Calculated properties

When GaAl2PAs2 in P3m1 is calculated with PBEsol, the entropy S at T = 298.15 K is 164.40 J/(mol K). When TaRh in P4/mmm is calculated with PET-OMAD-S (machine-learned potential), the entropy S at T = 298.15 K is 74.10 J/(mol K). We ran PET-OMAD-S (machine-learned potential) on alpha-quartz SiO2 (at p = 1.5 GPa) and found that its entropy S at T = 298.15 K is 43.77 J/(mol K). In experiments on SiO2 (alpha quartz, P3121) at ambient pressure, the standard entropy is 41.8 J/(mol K). We ran PET-OMAD-S (machine-learned potential) on hexagonal ZrMoN2 in P-6m2 and found that its entropy S at T = 298.15 K is 76.36 J/(mol K). When trigonal Zr2O in P-3m1 is calculated with PET-OMAD-S (machine-learned potential), the entropy S at T = 298.15 K is 76.32 J/(mol K). When 3R beta-CuCNS in R3m is calculated with PET-OMAD-S (machine-learned potential), the entropy S at T = 298.15 K is 103.40 J/(mol K). We ran PET-OMAD-S (machine-learned potential) on Sc2InN3 in P-3m1 and found that its entropy S at T = 298.15 K is 111.96 J/(mol K). We ran PET-OMAD-S (machine-learned potential) on rhombohedral ordered Ge0.5Si0.5C in R3m and found that its entropy S at T = 298.15 K is 22.78 J/(mol K). We ran PBEsol on ScAlN2 in R-3m and found that its entropy S at T = 298.15 K is 52.52 J/(mol K). We ran PBEsol on tetragonal HfGeSe in P4/nmm and found that its entropy S at T = 298.15 K is 98.76 J/(mol K). When tetragonal Sc2RuNi in P4/mmm is calculated with PBEsol, the entropy S at T = 298.15 K is 122.56 J/(mol K). When AuPt2 in P-3m1 is calculated with PBEsol, the entropy S at T = 298.15 K is 128.46 J/(mol K). When hexagonal BaAs in P-6m2 is calculated with PBEsol, the entropy S at T = 298.15 K is 90.88 J/(mol K). When hexagonal K3Sb is calculated with PET-OMAD-S (machine-learned potential), the entropy S at T = 298.15 K is 205.40 J/(mol K). We ran r²SCAN on hexagonal ordered Ti0.5Zr0.5B2 in P6/mmm and found that its entropy S at T = 298.15 K is 31.83 J/(mol K). When RuRhAl2 in P4/mmm is calculated with r²SCAN, the entropy S at T = 298.15 K is 96.08 J/(mol K).